Compound, Space group, Case, Method, Remark, Result, expt.
Cu15AuZn4, P4/mmm, -, DFT (r2SCAN), -, L* value 88; colour parameter a* 2; colour coordinate b* 15; metric chroma C*_ab 16, -
O4TiZn2, P4322, "titanium-on-zinc antisite (Ti_Zn), under growth conditions most conducive to the defect, on the 4a site at (0, 0.24, 0)", r²SCAN with HSE06 band edges, further charges may be stable, defect formation energy E^f for a mid-gap Fermi level -1.91 eV, -
C18H17N3S2, P21, -, r²SCAN+rVV10, -, energy above the ground-state hull 206 meV per atom; atomization energy per atom 4.97 eV atom⁻¹; ρ 1.43 g/cm^3, -
AgNi(SO4)2, R-3, "(10-14) surface, ending in O over O and O", DFT (r2SCAN), -, direction-averaged surface stress (tensile positive) 0.0 N/m, -
Ag2PdCl2F2, Cmce, -, DFT (r2SCAN), -, energy above the ground-state hull 7 meV per atom; atomization energy per atom 2.99 eV atom⁻¹; ρ 5.32 g/cm^3, -
Ce3S8Tl4Y, R-3m, -, r²SCAN+rVV10, -, electron effective mass for density of states calculations 7.2 m_0; N_C (300 K) 4.9e+20 cm^-3; E(next same-spin CB) − E(lowest CB) 0.00 eV; opposite-spin CB edge relative to the overall CB minimum 0.26 eV; valence band DOS mass 20 m_0; effective valence band density of states (300 K) 2.2e+21 cm^-3, -
Zr2Mo4Zn3C3, C2/c, -, DFT (r2SCAN), -, shortest Mo–C distance 2.06 Å; shortest Zr–C distance 2.33 Å; distance between nearest zinc atoms 2.67 Å, -
HgxV1−xSe (x = 0.867), F-43m, random substitutional alloy, r²SCAN+rVV10, -, volume 28.4 Å^3/atom, -
Sn2V, Fddd, -, DFT (r2SCAN), -, largest local moment 1.93 μ_B; μ_0M 0.00 T; abs(P(E_F)) 0.00 %; E(lowest non-FM order) − E(FM) -74 meV per magnetic atom, -
Fe6NiPdPt2, P4mm, "ruthenium substitutional on iron (Ru_Fe) (site 1 of 6), 8.33% Ru substitution", DFT (PBEsol), doubtful, cell length a 2.612 Å; unit cell dimension c 18.13 Å; average distance from the dopant site to its 12 nearest neighbors 2.597 Å; volumetric strain based on volume per atom -0.747 %, -
Al2LaPdPt2, P-3m1, -, DFT (r2SCAN), -, interband contribution to ε_2 at 3 eV 8.2; interband contribution to ε_2 at 5 eV 7.5, -
TmFe2B2, I4/mmm, -, DFT (r2SCAN), -, DOS(E_F) 0.30 per eV per atom, -
BrCl3Cr2, Pm, -, r²SCAN+U+rVV10, -, valence band DOS mass 5.8 m_0; effective valence band density of states (300 K) 3.5e+20 cm^-3; energy separation to the next valence band of the same spin 0.02 eV, -
PdRe2Ti3, P4/mmm, -, DFT (r2SCAN), -, ρ 11.32 g/cm^3; energy above the lowest-energy combination of other phases -13 meV per atom; atomization energy per atom 6.10 eV atom⁻¹; Fermi-level density of states 0.38 per eV per atom, -
Pd4AgAu2, P1, -, DFT (r2SCAN), -, Fermi-level density of states g(E_F) in the presence of SOC 0.76 per eV per atom, -
La3SbO3, C2/m, -, DFT (r2SCAN), -, electron mass 2° off the ab-plane normal 0.66 m_0; effective mass of electrons at an angle of 2° to the crystallographic a axis 1.4 m_0; electron effective mass along b 3.9 m_0, -
Pt3Rh3Sc2, Pmmm, -, DFT (r2SCAN), -, bulk modulus B_0 214 GPa, -
MgRh2, P63/mmc, -, hybrid DFT (HSE06), -, calculated bandgap 0.00 eV, -
GeO24Pb23, Amm2, -, HSE06+D3, -, magnetic moment 0.00 μB/atom, -
Cr2N, P-31m, calculated at 300 K, DFT (r2SCAN), -, lattice thermal conductivity κ_L in the a direction 26 W/m-K; lattice thermal conductivity along the b axis 26 W/m-K; c-axis lattice thermal conductivity 31 W/m-K, thermal conductivity = 21.7 W/(m K) (293 K)
BaCa4Zn5, P4/mmm, -, DFT (r2SCAN), -, DOS(E_F) 0.62 per eV per atom, -
InMg2Pt, P63/mmc, -, DFT (r2SCAN), -, interband contribution to ε_2 at 3 eV 9.8; interband contribution to ε_2 at 5 eV 5.3, -
PdRh2W, Pmmn, -, DFT (r2SCAN), -, elastic stiffness constant C44 105 GPa; elastic stiffness constant C55 94.8 GPa; elastic stiffness constant C66 91.0 GPa, -
PtRhSn2Zn3, P63/mmc, -, DFT (r2SCAN), -, formation enthalpy -0.42 eV atom⁻¹, -
RhS2Se3Y6, C2/m, -, DFT (r2SCAN), -, ε′(633 nm) -0.87; imaginary permittivity ε″ at 633 nm 6.5, -
CoNi2Sc4Zn, R-3m, -, DFT (r2SCAN), -, PDOS(E_F) of scandium 3d orbitals per eV per atom of Sc 0.51; PDOS(E_F) of cobalt 3d orbitals per eV per atom of Co 0.32; PDOS(E_F) of nickel 3d orbitals per eV per atom of Ni 0.42; PDOS(E_F) of zinc 3d orbitals per eV per atom of Zn 0.013, -
InNaTe2, I4/mcm, -, r²SCAN+rVV10, -, ρ 5.28 g/cm^3; energy above the lowest-energy combination of other phases -18 meV per atom; atomization energy per atom 2.91 eV atom⁻¹, -
Cu3Mn4O12, Im-3, -, r²SCAN+U, -, modulus of rigidity (G) 115 GPa; Young modulus 294 GPa; Poisson's ratio 0.27; ρ 5.55 g/cm^3; hydrostatic bulk modulus 216 GPa; A_U 0.08, -
Pd2Ge, I4/mmm, "neutral Pd-on-Ge antisite, 24-atom cell, Pd-rich", DFT (PBEsol), -, defect formation energy 0.91 eV, -
As2IrRhTi2, Pm, -, hybrid DFT (HSE06), -, calculated bandgap 1.73 eV, -
Si2(CN2)N2, Aea2, "B on C's site, in equilibrium with the phases into which the crystal would decompose", r²SCAN with HSE06 band edges, further charges may be stable, defect formation energy of the 0 charge state for E_F at the valence band edge 2.48 eV; defect formation energy of the -1 charge state for E_F at the valence band edge 4.77 eV, -
Ta2ZrN3, P-62c, -, DFT (PBEsol), -, volume 11.8 Å^3/atom, -